- Al13Ti3O21 (R-3): r2SCAN volume 8.9 Å³/atom
- Bi11O20P (P1, no. 1): r2SCAN dNN(P–O) 1.52 Å, dNN(Bi–O) 2.06 Å
- ordered CaRh2In0.5Ga1.5 (P-4m2, no. 115): r2SCAN modulus of elasticity in shear 27.1 GPa, Young's modulus 75.1 GPa, transverse contraction ratio 0.39, volumetric mass density 7.19 g cm⁻³, bulk modulus of elasticity 109 GPa, universal anisotropy index (5G_V/GR + KV/KR − 6) 0.35
- Mg5Pt4Zn4 (I4/m, no. 87): r2SCAN CIE 1976 lightness 86, a* value 2, b* (CIELAB color) 4, colour coordinate C* (CIELAB) 5
- melt-quenched amorphous aluminum niobium oxide (Al0.83Nb0.17O1.67): r²SCAN with HSE06's shift (remark: a learned potential made the glass) computed Tauc optical gap 4.732 eV, n at 633 nm 1.819
- Zr4CuP (P4/mcc), dilute Al solute: r2SCAN (remark: it replaces P) dissolution enthalpy under solute-saturated conditions -0.49 eV, relaxation volume ΔV_rel 7.6 Å³ per solute atom
- MgTaPt2 (P4/mmm): PBEsol bulk modulus B0 179 GPa
- B4Ir3Zr (P63/m, no. 176): r2SCAN one-dimensional rms displacement of Zr atoms at 298 K 0.055 Å, one-dimensional rms displacement of Ir atoms at 298 K 0.055 Å, one-dimensional rms displacement of B atoms at 298 K 0.077 Å